r²SCAN predicts that Au7CSn2 (C2/m) has a theoretical density of 13.82 g/cm³, a formation energy ΔE_cp relative to the most competing phases of 87 meV/atom, a cohesive energy (E_coh) of 3.77 eV/atom and a total density of states (TDOS) at E_F of 0.27 per eV per atom.
HSE06 predicts that Ba3Ho2O9Os (P-3m1) (remark: 4f levels left out) has a computed minimum vertical gap between the valence and conduction bands of 1.16 eV.
r²SCAN gives NNaSn (P6_3mc) a Miller's ratio of 0.039 pm/V.
r2SCAN+rVV10 predicts that ClH2Pu (R-3m) has a shortest Pu–H bond length of 2.21 Å and a shortest H–Cl bond length of 2.82 Å.
r²SCAN gives YMoN3 (Ama2) a lowest optical phonon frequency at Γ (imaginary shown as negative) of 78.91 cm^-1.
r²SCAN predicts that Zn2HgAsI3 (Pm) has an electron effective mass of 0.17 m_e.
r²SCAN predicts that AgCu2GaSe4 (Pmn21) has an atomic volume of 22.4 A^3/atom.
r²SCAN gives SrAu3Sn (I4mm) an imaginary part of the interband dielectric function at 3 eV of 7.5 and an imaginary part of the interband dielectric function at 5 eV of 5.4.
r²SCAN gives SmNiSi3 (Cmmm) a n(Sm 5d) per atom summed over filled states of 2.5, a samarium 5d band centre (filled states only, Fermi level at zero) of -2.86 eV, a n(Ni 3d) per atom summed over filled states of 8.9, a nickel 3d band centre (filled states only, Fermi level at zero) of -2.69 eV, a n(Si 3p) per atom summed over filled states of 2.8 and a silicon 3p band centre (filled states only, Fermi level at zero) of -3.64 eV.
optPBE-vdW predicts that Ga4P3Sb (Amm2) (using the In4P3Sb cell parameters) has a lowest optical phonon frequency at Γ (imaginary shown as negative) of 63.61 cm^-1.
r²SCAN gives BaGa2Sr4 (Cmmm) an average Bader volume per Ba atom of 39.4 Å^3, an average Bader volume per Sr atom of 35.6 Å^3 and an average Bader volume per Ga atom of 49.8 Å^3.
r2SCAN + SOC predicts that free carriers (electrons) in HfNbO12P3 (R3c) has a peak relaxation-time-normalized power factor at 300 K of 11 ×10¹⁰ W/(m K² s), a peak relaxation-time-normalized power factor at 600 K of 9.3 ×10¹⁰ W/(m K² s) and a peak relaxation-time-normalized power factor at 900 K of 7.8 ×10¹⁰ W/(m K² s).
r2SCAN+rVV10 gives a PtSeS/PtSe2 heterobilayer a binding energy E_b of 15.22 meV/Å^2, a d_interlayer of 3.33 Å and an interface dipole barrier of 0.155 eV.
HSE06 gives Cu2F2O (Ibam) a computed band gap of 2.39 eV.
r²SCAN gives F5GdK2 (Pnma) (absolute temperature 300 K) a median free path ℓ of the phonons that carry heat of 9.8 nm, a median group speed of heat-conducting phonon modes of 2.0 km/s and a median lifetime of heat-carrying phonons of 4.2 ps.
r²SCAN gives Li2Se2SnSrTe2 (Fmm2) a lowest optical phonon frequency at Γ (imaginary shown as negative) of 59.28 cm^-1, a direction-averaged optical dielectric constant of 6.132 and a mean long-wavelength refractive index of 2.476.
r²SCAN gives Ir7Si4Zr3 (C2/m) an orbital-resolved DOS at E_F for Zr 4d (eV⁻¹ per Zr atom) of 0.53, an orbital-resolved DOS at E_F for Ir 5d (eV⁻¹ per Ir atom) of 0.35 and an orbital-resolved DOS at E_F for Si 3p (eV⁻¹ per Si atom) of 0.16.
r²SCAN predicts that IrNiZr4 (I422) has a DOS at E_F with SOC of 1.20 per eV per atom and a cohesive energy including spin-orbit coupling of 6.07 eV/atom.
r²SCAN gives BaZnTeO5 (C2/c) (remark: has imaginary modes) a softest phonon mode frequency (negative if unstable) of -33 cm^-1 and an ω_max of 781 cm^-1.
r2SCAN+rVV10 gives amorphous Si58Al33Ca9 oxide (remark: a learned potential made the glass) a 300 K min. thermal conductivity (Cahill-Pohl) of 1.1 W/m·K, a high-temperature limit of the Cahill-Pohl minimum thermal conductivity of 1.3 W/m·K, a longitudinal acoustic (LA) sound velocity v_LA of 6.13 km/s and a transverse acoustic velocity of 3.53 km/s.
r²SCAN predicts that HfIrRuZr (F-43m) has a n(Hf 5d) per atom summed over filled states of 2.9, a hafnium 5d band centre (filled states only, Fermi level at zero) of -3.48 eV, a n(Zr 4d) per atom summed over filled states of 2.9, a zirconium 4d band centre (filled states only, Fermi level at zero) of -3.48 eV, a n(Ru 4d) per atom summed over filled states of 7.4 and a ruthenium 4d band centre (filled states only, Fermi level at zero) of -2.96 eV.
r²SCAN gives Pb3SiZr5 (P6_3/mcm) (remark: without LO-TO splitting) a highest Γ-point phonon frequency of 362 cm^-1.
r²SCAN predicts that DyO6RuSr2 (P2_1/c) has a zz component of the Sr electric-field-gradient tensor in its principal axis system of -4.34 ×10²¹ V/m², a (V_xx − V_yy)/V_zz at the Sr site of 0.47, a modulus of the strontium nuclear quadrupole coupling e²Qq/h of 32.0 MHz, a highest ν_NQR(Sr) of 5.24 MHz, a zz component of the Ru electric-field-gradient tensor in its principal axis system of 0.51 ×10²¹ V/m² and a (V_xx − V_yy)/V_zz at the Ru site of 0.89.
r²SCAN predicts that double perovskite MgNd2O6Ti (absolute temperature 600 K) has a 3rd-order/2nd-order force ratio in percent for thermal displacements with classical statistics of 19, a Γ_4ph as a percentage of Γ_total for heat-carrying phonons of 9 and a tunnelling contribution as a percentage of thermal conductivity of 24.
r2SCAN+U predicts that Ca2MnO6Ta (P-1) has an enthalpy of formation of -3.09 eV/atom.
r²SCAN predicts that C2SbTeZr4 (P-6m2) has a zz component of the C electric-field-gradient tensor in its principal axis system of 0.17 ×10²¹ V/m², a (V_xx − V_yy)/V_zz at the C site of 0.00, a zz component of the Sb electric-field-gradient tensor in its principal axis system of -18.0 ×10²¹ V/m², a (V_xx − V_yy)/V_zz at the Sb site of 0.00, a modulus of the antimony nuclear quadrupole coupling e²Qq/h of 237 MHz and a highest ν_NQR(Sb) of 71.0 MHz.
r2SCAN+rVV10 gives HgMgSe2 (I-42d) a zz component of the Mg electric-field-gradient tensor in its principal axis system of -0.20 ×10²¹ V/m², a (V_xx − V_yy)/V_zz at the Mg site of 0.00, a modulus of the magnesium nuclear quadrupole coupling e²Qq/h of 0.979 MHz, a highest ν_NQR(Mg) of 0.294 MHz, a zz component of the Se electric-field-gradient tensor in its principal axis system of -12.9 ×10²¹ V/m² and a (V_xx − V_yy)/V_zz at the Se site of 0.83.
r2SCAN+rVV10 predicts that Cmcm YGe(001) on R3m MoS2(0001) has a minimum atom–atom distance between film and substrate of 2.82 Å and a potential step due to the interface dipole of -1.45 eV.
HSE06 predicts that a Va_N center in Be2N3P (Cmc2_1) (8b site (0.16, 0.17, 0.38)) (remark: further charges may be stable) has a triple donor level (3+/2+) above E_v of 0.52 eV, a triple donor level (3+/2+) below E_c of 5.80 eV, a double donor level (2+/+) above E_v of 0.74 eV, a double donor level (2+/+) below E_c of 5.59 eV, a transition level (+/-) above E_v of 4.59 eV and a transition level (+/-) below E_c of 1.74 eV.
r²SCAN predicts that AsIn4PSb2 (Cm) has a maximum zone-centre phonon frequency ω_max of the modelled cell of 301.2 cm^-1 and an alloy formation enthalpy from the Cm parent compounds In2AsSb and In2PSb of 1.626 meV/atom.
r2SCAN shifted to the HSE06 gap predicts that Ho(IO3)3 (P21/c) has a n (E ∥ b, λ = 589 nm) of 2.00, a refractive index at 8° from [001] at a wavelength of 589 nm of 2.04 and a refractive index (589 nm, nearly ⊥ bc plane) of 2.11.
r²SCAN gives Cs2O12Te3Zr (R-3m) an average Bader volume per Cs atom of 35.1 Å^3, an average Bader volume per Zr atom of 10.0 Å^3, an average Bader volume per Te atom of 8.4 Å^3 and an average Bader volume per O atom of 14.4 Å^3.